Calculated properties

| compound | symmetry | case | theory | remark | result |
|---|---|---|---|---|---|
| Sc6PoO12 | R-3, no. 148 | - | r2SCAN | - | formation energy relative to the convex hull 14 meV atom⁻¹; cohesive energy of the solid 6.39 eV per atom; crystallographic density Dx 5.00 g/cm3; ΔHf (incl. SOC) -3.166 eV per atom |
| LiNbO2 | P63/mmc, no. 194 | - | r2SCAN + SOC | - | undoped a-axis Seebeck coefficient at 900 K 552 uV/K |
| Ti2V2C3 | C2/m, no. 12 | - | r2SCAN, from the optical spectrum | - | free-carrier plasma energy 3.41 eV |
| CuPt2S4 | P2/m, no. 10 | hydrogen in an interstitial position (H_{i}) | DD-RSH-CAM | - | ε(+1/0) − Ev 0.84 eV; Ec − ε(+1/0) 0.01 eV |
| Sc4AlN3 (010) surface | Pmmn, no. 59 | - | r2SCAN | - | γ_surf 1.33 J/m^2 |
| MgMn4O8 | R-3m, no. 166 | - | r2SCAN+U | - | 300 K effective density of valence-band states NV 2.5e+20 per cm³; ΔE to next VB (same spin) 0.42 eV; splitting between the highest spin-up and highest spin-down valence states 1.58 eV |
| Mg2Pd6H | Fm-3m, no. 225 | - | r2SCAN | - | theoretical band gap 0.00 eV |
| Tl2TiO3 | Pnma | electrons | r2SCAN + SOC | - | peak thermoelectric power factor per relaxation time at 300 K for a thermopower magnitude of 100 μV/K or more 3.0 ×10¹⁰ W/(m K² s); peak thermoelectric power factor per relaxation time at 600 K for a thermopower magnitude of 100 μV/K or more 17 ×10¹⁰ W/(m K² s) |
| Cd2Ge2AsP3 | C2, no. 5 | - | mTASK | - | theoretical lowest direct bandgap 1.621 eV |
| Sr2Ti3O8 | C2/m, no. 12 | - | HSE06 | - | electronic contribution to the dielectric constant 4.02; refr. index 2.01; refractive index anisotropy (Δn) 0.250; sub-bandgap reflectance 0.112; electronic polarizability 20.7 Å³ per formula unit |
| CsPbInBr6 | P312, no. 149 | - | r2SCAN+rVV10 shifted to the HSE06 gap | - | refractive index perpendicular to the c axis at 589 nm 1.92; refractive index nc at 589 nm 1.87 |
| HgAs2 | C2/m | (001) surface, ending in As over Hg | r2SCAN+rVV10 | - | vertical relaxation of surface arsenic (negative towards the centre of the slab) 0.02 Å |
| cubic Si(110) with an orthorhombic ZnAs(010) overlayer | - | - | r2SCAN+rVV10 | - | ideal work of separation 2.05 J/m^2; shortest interatomic distance across the interface 2.32 Å; dipole potential step across the interface -0.639 eV |
| Al4SiC4 | P63mc, no. 186 | nitrogen replacing carbon (NC), Wyckoff site 2b, x = 1/3, y = 2/3, z = 0.98 | r2SCAN with HSE06 band edges | further charges may be stable | ε(+1/0) − Ev 1.91 eV; Ec − ε(+1/0) 0.02 eV |
| SiB2CS2 | P3m1 | - | r2SCAN+rVV10 | - | G 58 GPa; E 139 GPa |
| Cs3YF6 (201) surface | Ia-3, no. 206 | - | r2SCAN+rVV10 | - | γ_surf 0.37 J/m^2 |
| TlLaHgTe3 | Cmcm, no. 63 | - | r2SCAN+rVV10 | - | average volume per atom 34.3 Å3/atom |
| Ba2WO5 | Pnma | +1.2% uniaxial strain along [100] | PBEsol | - | frequency of the lowest Γ-point optical mode (negative values denote imaginary frequencies) 43.50 cm⁻¹; ε∞ (isotropic average) 4.622; zero-frequency electronic refractive index (directional average) 2.150 |
| Na3Sc3GeO8 | R-3m, no. 166 | - | r2SCAN | - | E_f -2.85 eV per atom |
| Sb(0001) coating on LaGaO3(120) | - | - | r2SCAN+rVV10 | this method failed a lab check: a work of adhesion's change between two substrates | ideal work of separation 0.41 J/m^2; Wad (capped at 2γ_metal) 0.41 J/m^2 |
| Na2Pt3In | R-3m | - | r2SCAN | - | magnitude of the In quadrupole coupling constant 406 MHz; highest nuclear quadrupole resonance frequency of indium 67.7 MHz |
| FePd2Pt | P4/mmm, no. 123 | - | r2SCAN | - | number of 3d electrons per iron atom in filled states 6.5; DOS-weighted average of E − EF over occupied Fe 3d states -3.44 eV; number of 4d electrons per palladium atom in filled states 9.3; DOS-weighted average of E − EF over occupied Pd 4d states -3.13 eV; number of 5d electrons per platinum atom in filled states 9.0; DOS-weighted average of E − EF over occupied Pt 5d states -2.80 eV |
| Pb2HgO2I2 | C2/m, no. 12 | temp. 300 K | r2SCAN+rVV10 | - | median mean free path of heat carriers 9.9 nm; median speed of heat-carrying phonons 1.2 km/s; median lifetime of heat-carrying phonons 8.5 ps |
| Be2Ge2PSbAs2 | C2, no. 5 | - | PBEsol | doubtful: the gap is so narrow that the bands may be inverted | electron band mass 0.30 m₀ |